{"compound": "orthorhombic Tb₂SrSe₄", "space_group": "Pnma", "method": "r²SCAN+rVV10", "main component Vzz of the EFG tensor at Sr [×10²¹ V/m²]": 0.45, "ηQ(Sr)": 0.66, "size of the Sr NMR quadrupolar coupling CQ [MHz]": 3.34, "max. NQR freq. (Sr) [MHz]": 0.537}
{"compound": "rhombohedral UY₃Na₃S₈", "space_group": "R3̄m", "method": "r²SCAN", "main component Vzz of the EFG tensor at Na [×10²¹ V/m²]": -0.142, "ηQ(Na)": 0.33, "size of the Na NMR quadrupolar coupling CQ [MHz]": 0.358, "max. NQR freq. (Na) [MHz]": 0.182, "main component Vzz of the EFG tensor at Y [×10²¹ V/m²]": 2.21, "ηQ(Y)": 0.33}